First-principles data

[r²SCAN] A-site-ordered perovskite NaCu3Ru4O12: magnetic moment per formula unit = 6.0 μB
[r²SCAN] VCrRuGa [F-43m, No. 216]: magnetic moment per formula unit = 1.98 μB
[r2SCAN+D3] EuTe [P63/mmc, No. 194]: magnetic moment per formula unit = 7.0 μB
[r2SCANh] NbCo3 [P63mc, No. 186]: magnetic moment per formula unit = 5.77 μB
[r²SCAN] Rh8FeCo [Cmmm, No. 65] (remark: another spin order may be lower): magnetic moment per formula unit = 6.85 μB
[r2SCAN+rVV10] Mn5Pt4Au [P4/mmm] (remark: not the ground state): magnetic moment per formula unit = 22.33 μB
[r2SCAN+D4] Ge2H7Cl3 [P1, No. 1]: magnetic moment per formula unit = 0.00 μB
[GGA-PBEsol] KRuF2Cl2 [P4/mmm, No. 123] (remark: another spin order may be lower): magnetic moment per formula unit = 1.08 μB